Computed values

Within r2SCAN, CeGePt (No. 59) is found to have a magnetic moment of 0.15 μB per atom. ordered Mo0.25W0.75O2 (No. 221) was studied in HISS, where its magnetic moment equals 0.67 μB per atom.